MnCo2FeN [P4/mmm] was studied in PET-OMat-S (machine-learned potential), where its shear modulus (VRH average) equals 80.76 GPa, its Hill Young's modulus E_H equals 210.5 GPa, its C11 equals 307.7 GPa, its C12 equals 122.0 GPa, its C13 equals 99.90 GPa and its C33 equals 348.4 GPa.